First-principles data

[r2SCAN] AgS2Sc in R-3m, #166: cell volume V (hexagonal axes) = 276.0 Å³, number of formula units Z = 3
[rev-vdW-DF2] Br6Cd2H6SSe in P1, #1: cell volume V = 373.0 Å³, number of atoms in the cell = 16
[PBEsol] Al2C4Hf3W3 in P3m1, #156: cell volume V = 158.7 Å³, number of atoms in the cell = 12
[PBEsol] C3GeHf5Ta in P3m1, #156: cell volume V (10 atoms) = 157.7 Å³
[SevenNet-0 (machine-learned potential)] pyrochlore yttrium hafnate in Fd-3m, #227: cell volume V = 1166 Å³, number of atoms in the cell = 88, volume per atom = 13.25 Å³
[r2SCAN+rVV10] InO6Y3 in Ia-3, #206: cell volume V (Z = 8) = 1153 Å³
[r2SCAN+D3(BJ)] As4Te2S in R-3m: cell volume V (hexagonal axes, 21 atoms) = 514.9 Å³, volume per atom = 24.52 Å³
[r2SCAN] Cu5I13Ti2 in P1, #1: cell volume V (Z = 1) = 639.2 Å³, volume per atom = 31.96 Å³
[TM] Ca2Pd3Sb in R-3m: cell volume V (hexagonal axes, 18 atoms) = 357.7 Å³
[r2SCAN+rVV10] Ir3O7 in C2/c: cell volume V = 418.8 Å³, number of formula units Z = 4
[r2SCAN] Sc4AsS2 in Cmcm: cell volume V = 539.8 Å³, number of formula units Z = 4, volume per atom = 19.28 Å³
[PET-OMAD-S (machine-learned potential)] CsAg4Se3 in P4/mmm: cell volume V = 195.1 Å³, number of formula units Z = 1
[r2SCAN] CLi3N5 in R3m, #160: cell volume V (hexagonal axes, 27 atoms) = 317.5 Å³
[PBE] RbSnBr2I in P4/mmm: cell volume V = 216.3 Å³, number of atoms in the cell = 5, volume per atom = 43.27 Å³
[PET-OMat-S (machine-learned potential)] zirconium disilicide in I4/mmm, #139: cell volume V = 99.02 Å³, number of atoms in the cell = 6
[PBE] gadolinium scandate in P-3m1, #164: cell volume V = 256.6 Å³, number of atoms in the cell = 20
[HSE06] B2LaORh2 in I4/mmm, #139: cell volume V (Z = 2) = 149.7 Å³, volume per atom = 12.47 Å³
[r2SCAN] COZr2 in P63mc, #186: cell volume V (Z = 2) = 101.2 Å³
[r2SCAN] InNbTi2 in Cmcm, #63: cell volume V = 289.6 Å³, number of atoms in the cell = 16, volume per atom = 18.10 Å³
[PBEsol] SnGeSi2O8 in Imm2: cell volume V = 223.8 Å³, number of formula units Z = 2, volume per atom = 9.325 Å³
[r2SCAN] Hf2Pd3Zn2 in C2/m, #12: cell volume V = 234.6 Å³, number of formula units Z = 2
[r2SCAN] B1 zinc telluride: cell volume V = 188.5 Å³, number of atoms in the cell = 8
[PET-OMAD-S (machine-learned potential)] Br6STl2 in Fm-3m, #225: cell volume V (Z = 4) = 1016 Å³
[r2SCAN] Co5Ir3 in I-4m2, #119: cell volume V = 199.3 Å³, number of atoms in the cell = 16, volume per atom = 12.46 Å³
[PBE] KLaMgO6Te in F-43m, #216: cell volume V (Z = 4) = 509.5 Å³
[r2SCAN] Hf2IrMn3Ti2 in Pmmm, #47 (remark: doubtful): cell volume V (Z = 1) = 119.9 Å³
[r2SCAN] CSZr4 in P2/m, #10: cell volume V (6 atoms) = 113.0 Å³
[PBEsol] H6InGaN2F6 in Cm: cell volume V = 317.2 Å³, number of atoms in the cell = 32
[PBE] cubic niobium nitride: cell volume V = 86.53 Å³, number of formula units Z = 4
[r2SCAN] ClCsF6 in R-3m, #166 (remark: doubtful: two programs disagree under PBEsol): cell volume V (hexagonal axes, Z = 3) = 430.4 Å³, volume per atom = 17.93 Å³
[PET-OMat-S+D3(BJ) (machine-learned potential)] barium tetrafluorostannate in P4/nmm, #129: cell volume V (Z = 2) = 209.5 Å³
[PBEsol] Zr7TaC4 in P3m1: cell volume V (Z = 1) = 196.0 Å³, volume per atom = 16.33 Å³